{"formula": "CsMn(SeO4)2", "sg": "C2/m", "xc": "r2SCAN shifted to the HSE06 gap", "onset of direct absorption at 1 per μm [eV]": 4.37, "calculated onset above band gap [eV]": 1.55, "onset of direct absorption at 10 per μm [eV]": 4.41, "direct absorption at 589 nm [per μm]": 0.00, "efficiency of an ideal solar cell 0.5 μm thick by direct absorption [%]": 0.1}
{"formula": "C38H30N2O2", "sg": "P-1, No. 2", "xc": "r2SCAN+rVV10 shifted to the HSE06 gap", "onset of direct absorption at 1 per μm [eV]": 2.94, "calculated onset above band gap [eV]": 0.03, "onset of direct absorption at 10 per μm [eV]": 2.98, "direct absorption at 589 nm [per μm]": 0.00, "efficiency of an ideal solar cell 0.5 μm thick by direct absorption [%]": 5.2}
{"formula": "KCoBr2F", "sg": "P21/m", "xc": "r2SCAN+U+rVV10 shifted to the HSE06 gap", "onset of direct absorption at 1 per μm [eV]": 4.26, "calculated onset above band gap [eV]": 0.21, "onset of direct absorption at 10 per μm [eV]": 4.85, "direct absorption at 589 nm [per μm]": 0.00, "efficiency of an ideal solar cell 0.5 μm thick by direct absorption [%]": 0.0}
{"formula": "LiTlNpBr5", "sg": "C2/c", "xc": "r2SCAN+rVV10 shifted to the HSE06 gap", "onset of direct absorption at 1 per μm [eV]": 3.77, "calculated onset above band gap [eV]": 0.23, "onset of direct absorption at 10 per μm [eV]": 4.94, "direct absorption at 589 nm [per μm]": 0.00, "efficiency of an ideal solar cell 0.5 μm thick by direct absorption [%]": 0.4}
{"formula": "SnHg3Te2F6", "sg": "P-3m1, No. 164", "xc": "r2SCAN+rVV10 shifted to the HSE06 gap", "onset of direct absorption at 1 per μm [eV]": 3.55, "calculated onset above band gap [eV]": 0.21, "onset of direct absorption at 10 per μm [eV]": 3.61, "direct absorption at 589 nm [per μm]": 0.00, "efficiency of an ideal solar cell 0.5 μm thick by direct absorption [%]": 1.0}
{"formula": "Ca2FeSbO6", "sg": "P21/c", "xc": "r2SCAN+U shifted to the HSE06 gap", "onset of direct absorption at 1 per μm [eV]": 3.86, "calculated onset above band gap [eV]": 0.36, "onset of direct absorption at 10 per μm [eV]": 4.07, "direct absorption at 589 nm [per μm]": 0.00, "efficiency of an ideal solar cell 0.5 μm thick by direct absorption [%]": 0.2}
{"formula": "KPa(PO4)2", "sg": "P-3", "xc": "r2SCAN shifted to the HSE06 gap", "onset of direct absorption at 1 per μm [eV]": 4.93, "calculated onset above band gap [eV]": 0.47, "onset of direct absorption at 10 per μm [eV]": 5.03, "direct absorption at 589 nm [per μm]": 0.00, "efficiency of an ideal solar cell 0.5 μm thick by direct absorption [%]": 0.0}
{"formula": "YPbRbCl6", "sg": "P-31c, No. 163", "xc": "r2SCAN+rVV10 shifted to the HSE06 gap", "onset of direct absorption at 1 per μm [eV]": 5.74, "calculated onset above band gap [eV]": 0.15, "onset of direct absorption at 10 per μm [eV]": 5.74, "direct absorption at 589 nm [per μm]": 0.00, "efficiency of an ideal solar cell 0.5 μm thick by direct absorption [%]": 0.0}
{"formula": "CaMnTi8(PO4)12", "sg": "R-3", "xc": "r2SCAN+U shifted to the HSE06 gap", "onset of direct absorption at 1 per μm [eV]": 4.26, "calculated onset above band gap [eV]": 0.11, "onset of direct absorption at 10 per μm [eV]": 4.55, "direct absorption at 589 nm [per μm]": 0.00, "efficiency of an ideal solar cell 0.5 μm thick by direct absorption [%]": 0.0}
{"formula": "double perovskite TiMgGd2O6", "xc": "r2SCAN shifted to the HSE06 gap", "onset of direct absorption at 1 per μm [eV]": 5.15, "calculated onset above band gap [eV]": 0.13, "onset of direct absorption at 10 per μm [eV]": 5.30, "direct absorption at 589 nm [per μm]": 0.00, "efficiency of an ideal solar cell 0.5 μm thick by direct absorption [%]": 0.0}
{"formula": "Al4Ba3O9", "sg": "P-1, No. 2", "xc": "r2SCAN shifted to the HSE06 gap", "onset of direct absorption at 1 per μm [eV]": 5.99, "calculated onset above band gap [eV]": 0.57, "onset of direct absorption at 10 per μm [eV]": 6.81, "direct absorption at 589 nm [per μm]": 0.00, "efficiency of an ideal solar cell 0.5 μm thick by direct absorption [%]": 0.0}
{"formula": "MgLi2GeS4", "sg": "Pmn21, No. 31", "xc": "r2SCAN shifted to the HSE06 gap", "onset of direct absorption at 1 per μm [eV]": 4.06, "calculated onset above band gap [eV]": 0.20, "onset of direct absorption at 10 per μm [eV]": 4.55, "direct absorption at 589 nm [per μm]": 0.00, "efficiency of an ideal solar cell 0.5 μm thick by direct absorption [%]": 0.0}
{"formula": "Cu3(OH)2F4", "sg": "P21/c", "xc": "r2SCAN shifted to the HSE06 gap", "onset of direct absorption at 1 per μm [eV]": 4.77, "calculated onset above band gap [eV]": 0.22, "onset of direct absorption at 10 per μm [eV]": 4.87, "direct absorption at 589 nm [per μm]": 0.00, "efficiency of an ideal solar cell 0.5 μm thick by direct absorption [%]": 0.0}
{"formula": "NdOHSe", "sg": "P21/m, No. 11", "xc": "r2SCAN shifted to the HSE06 gap", "remark": "4f levels left out", "onset of direct absorption at 1 per μm [eV]": 3.55, "calculated onset above band gap [eV]": 0.53, "onset of direct absorption at 10 per μm [eV]": 3.93, "direct absorption at 589 nm [per μm]": 0.00, "efficiency of an ideal solar cell 0.5 μm thick by direct absorption [%]": 0.9}
{"formula": "Y2O2Se", "sg": "P63/mmc, No. 194", "xc": "r2SCAN shifted to the HSE06 gap", "onset of direct absorption at 1 per μm [eV]": 3.76, "calculated onset above band gap [eV]": 0.67, "onset of direct absorption at 10 per μm [eV]": 4.75, "direct absorption at 589 nm [per μm]": 0.00, "efficiency of an ideal solar cell 0.5 μm thick by direct absorption [%]": 0.6}
{"formula": "C28H46Mn", "sg": "P-1, No. 2", "xc": "r2SCAN+rVV10 shifted to the HSE06 gap", "onset of direct absorption at 1 per μm [eV]": 5.22, "calculated onset above band gap [eV]": 1.92, "onset of direct absorption at 10 per μm [eV]": 5.29, "direct absorption at 589 nm [per μm]": 0.00, "efficiency of an ideal solar cell 0.5 μm thick by direct absorption [%]": 0.0}